tetragonal AuCu2Y2 [P4/mbm] by r²SCAN => formation energy -0.45 eV per atom
rhombohedral Ba3Lu4O9 [R32] by HSE06 => electronic permittivity 3.76, refractive index 1.94, birefringence 0.034, reflectance below the gap 0.102, electronic polarisability 29.6 Å³ per formula unit
tetragonal CdIn2Ti2Zr [I4/mmm] by PBEsol => volume 19.2 Å³ per atom
trigonal Al6GaZn8 [P-3] by r²SCAN => reflectance (450 nm) 87 %, reflectance (550 nm) 87 %, reflectance (633 nm) 87 %, reflectance (650 nm) 87 %
rhombohedral IrMnS3 [R-3] by r²SCAN => rms displacement along one axis at 0 K (Mn) 0.046 Å, rms displacement along one axis at 0 K (Ir) 0.029 Å, rms displacement along one axis at 0 K (S) 0.047 Å
rutile NbO2 [P42/mnm], on the lattice of MoO2 by PBEsol (remark: without LO-TO splitting) => highest zone-center phonon frequency 679 cm⁻¹
Cs2KLa3Te5Se [P1] by PBEsol => bulk modulus 27 GPa
monoclinic Lu2O11Ti4 [C2/c], interstitial hydrogen atom (H_i) by HSE06 (remark: further charges may be stable) => transition level above valence band (+1/0) 4.01 eV, transition level below conduction band (+1/0) 0.80 eV
film of CoSi on c-BN(110) by r²SCAN => interface energy 4.31 J/m²
tetragonal Ba2MoO8W [I-4] by r²SCAN => electron Frohlich coupling 6.20, hole Frohlich coupling 7.85, mean longitudinal polar phonon 39 meV
orthorhombic In2Sn2Y [Cmcm], 119Sn Mössbauer effect by r²SCAN => mean isomer shift against CaSnO3 or SnO2 2.31 mm/s
SrCu2 [I41/amd] by r²SCAN => states at the Fermi level 0.41 per eV per atom